formula & space group & method & remark & total magnetic moment [μB per formula unit] \\
\hline
ScTaO4 & Cmmm & r2SCAN & - & 0.00 \\
BiScSe3 & R3m & vdW-DF3-opt2 & - & 0.00 \\
MnO4V & Cmmm & rSCAN & doubtful & 4.00 \\
Co6MoPt & P4/mmm & LDA (VWN) & another spin order may be lower & 5.84 \\
Co2FeNi4Pt & Pmmm & HISS & another spin order may be lower & 11.38 \\
Be2SSe & I-42d & HSEsol & - & 0.00 \\
LiPdSi & P4/nmm & r2SCAN & - & 0.00 \\
AgC2S2O6F6 & P-1 & r²SCAN+rVV10 & - & 0.00 \\
RbRhIrF6 & Pmmm & r2SCAN & - & 0.00 \\
anti-NiAs-type CrH & - & HSEsol & in its own antiferromagnetic order & 0.00 \\
Ag2GdYb & Fm-3m & r2SCAN & - & 0.00 \\
Be2KO3Rb & Pnma & r²SCAN+rVV10 & - & 0.00 \\
AsIn4P2Sb & Pc & r²SCAN+rVV10 & - & 0.00 \\
Zn8MnTa15N32 & P1 & r2SCAN & the magnetic order is undecided & 2.60 \\
Fe2Ge2O7Tl2 & Ama2 & r2SCAN & - & 0.00 \\
Mn2Se6Ta & P-31m & r2SCAN & - & 7.00 \\
LaO4SrV & Fmm2 & r2SCAN & another spin order may be lower & 2.00 \\
BiPbTe4 & P-3m1 & r²SCAN+rVV10 & - & 0.00 \\
L21 InPd2Ti & - & r²SCANh & - & 0.69 \\
Ba2Mn3O8 & C2/m & PBE & - & 0.00 \\
Ni5PdSe8 & F-43m & r2SCAN & - & 0.93 \\
N3TaTi & R-3 & r2SCAN & - & 0.00 \\
VSeTe & P-6m2 & rev-vdW-DF2 & another spin order may be lower & 0.80 \\
K3VO4 & I-42m & HSE06 & - & 0.00 \\
FeCo2Si3 & Pnma & r2SCAN & - & 0.00 \\
Co2InZr & Immm & HISS & another spin order may be lower & 3.30 \\
BBe2LiO4 & I-4 & r2SCAN & - & 0.00 \\
Se4Te4VW3 & P3m1 & PW91 & another spin order may be lower & 0.83 \\
Ca3S8Y4 & C2/m & r2SCAN & - & 0.00 \\
Ta2Mo2O11 & R-3m & r²SCAN+rVV10 & - & 0.00 \\
InNaTe2 & R-3m & r²SCAN+rVV10 & - & 0.00 \\
NiPd3Ru4Si4 & I-42m & r2SCAN & another spin order may be lower & 3.80 \\